compound	space group	theory	result
orthorhombic F5 Fe3 O1	Cmmm	r2SCAN+U	unit-cell volume 424.8 Å³; number of atoms in the cell 36; volume per atom 11.80 Å³
monoclinic intermetallic Au2Ag2In	C2/c	PBEsol	conventional cell volume (Z = 4) 351.7 Å³; volume per atom 17.58 Å³
Pd7RhS8	Pm	r2SCAN	unit cell volume 277.1 Å³; number of atoms in the cell 16
cubic intermetallic Ta3Zn	Pm-3n	SevenNet-0 (machine-learned potential)	unit cell volume (Z = 2) 138.0 Å³; volume per atom 17.24 Å³